Calculations on BiAuIn4Se8 in R3m, rhombohedral with r2SCAN+rVV10 yield a bulk modulus of 63 GPa.
With r2SCAN, we obtain for HfTi5N6 in C2/m, monoclinic a bulk modulus of 287 GPa.
With PET-OMat-S (machine-learned potential), we obtain for Ba4ZnAl in P4/mmm, tetragonal a bulk modulus of 14 GPa.
With r2SCAN, we obtain for Ba2MgAg3In4 in P-4m2, tetragonal a bulk modulus of 45 GPa.